Computed values

[r2SCAN meta-GGA] BaMgAgZn2 (Imm2): energy above the convex hull = 67 meV/atom, atomization energy per atom = 2.08 eV per atom, total DOS at the Fermi energy = 0.58 per eV per atom, band value of the electronic specific heat coefficient = 6.80 mJ/(mol K²), theoretical density = 5.49 g/cm3
[r2SCAN meta-GGA] Ti-Pd-Au compound TiPd5Au2 (I4/mmm): energy above the convex hull = 4 meV/atom, atomization energy per atom = 4.40 eV per atom, total DOS at the Fermi energy = 0.42 per eV per atom, band value of the electronic specific heat coefficient = 7.92 mJ/(mol K²), theoretical density = 13.03 g/cm3, SOC-corrected formation energy = -0.402 eV per atom
[r2SCAN meta-GGA] Y-Co-Sn compound Y3Co2Sn3 (Cmcm): energy above the convex hull = 81 meV/atom, atomization energy per atom = 4.51 eV per atom, total DOS at the Fermi energy = 0.50 per eV per atom, band value of the electronic specific heat coefficient = 9.52 mJ/(mol K²), theoretical density = 6.85 g/cm3, SOC-corrected formation energy = -0.560 eV per atom
[r2SCAN meta-GGA] Lu-Ni-Sn compound LuNi4Sn (F-43m): energy above the convex hull = 8 meV/atom, atomization energy per atom = 4.73 eV per atom, total DOS at the Fermi energy = 0.69 per eV per atom, band value of the electronic specific heat coefficient = 9.84 mJ/(mol K²), theoretical density = 10.56 g/cm3, SOC-corrected formation energy = -0.367 eV per atom
[r2SCAN meta-GGA] Sc4NiC2Bi (P-6m2): energy above the convex hull = 112 meV/atom, atomization energy per atom = 5.36 eV per atom, total DOS at the Fermi energy = 0.35 per eV per atom, band value of the electronic specific heat coefficient = 6.56 mJ/(mol K²), theoretical density = 5.77 g/cm3, SOC-corrected formation energy = -0.563 eV per atom
[r2SCAN meta-GGA] CaIrGaAl (Cmc21): energy above the convex hull = 71 meV/atom, atomization energy per atom = 4.62 eV per atom, total DOS at the Fermi energy = 0.46 per eV per atom, band value of the electronic specific heat coefficient = 4.36 mJ/(mol K²), theoretical density = 6.93 g/cm3, SOC-corrected formation energy = -0.705 eV per atom
[r2SCAN+rVV10] Fr3Ag2Br7 (I4/mmm): energy above the convex hull = 9 meV/atom, total DOS at the Fermi energy = 0.19 per eV per atom, band value of the electronic specific heat coefficient = 5.5 mJ/(mol K²), theoretical density = 5.74 g/cm3, SOC-corrected formation energy = -1.222 eV per atom
[r2SCAN meta-GGA] Mg5Ag4Au (P4/mmm): energy above the convex hull = 6 meV/atom, atomization energy per atom = 2.64 eV per atom, total DOS at the Fermi energy = 0.26 per eV per atom, band value of the electronic specific heat coefficient = 6.2 mJ/(mol K²), theoretical density = 6.96 g/cm3, SOC-corrected formation energy = -0.297 eV per atom
[r2SCAN meta-GGA] Ba-Pt-Ag compound Ba8Pt4Ag (Cm): energy above the convex hull = 77 meV/atom, atomization energy per atom = 3.83 eV per atom, total DOS at the Fermi energy = 0.42 per eV per atom, band value of the electronic specific heat coefficient = 12.9 mJ/(mol K²), theoretical density = 5.72 g/cm3, SOC-corrected formation energy = -0.563 eV per atom
[r2SCAN meta-GGA] lithium manganese carbide (LiMnC) (Fddd): energy above the convex hull = 68 meV/atom, atomization energy per atom = 4.16 eV per atom, total DOS at the Fermi energy = 0.41 per eV per atom, band value of the electronic specific heat coefficient = 2.88 mJ/(mol K²), theoretical density = 4.06 g/cm3
[r2SCAN meta-GGA] nickel indium phosphide (Ni7InP2) (I4/mmm): energy above the convex hull = 20 meV/atom, atomization energy per atom = 4.56 eV per atom, total DOS at the Fermi energy = 0.56 per eV per atom, band value of the electronic specific heat coefficient = 13.2 mJ/(mol K²), theoretical density = 8.12 g/cm3
[r2SCAN meta-GGA] Y-Au-Ga compound YAu4Ga (P2/m): energy above the convex hull = 105 meV/atom, atomization energy per atom = 3.92 eV per atom, total DOS at the Fermi energy = 0.35 per eV per atom, band value of the electronic specific heat coefficient = 4.92 mJ/(mol K²), theoretical density = 13.42 g/cm3, SOC-corrected formation energy = -0.478 eV per atom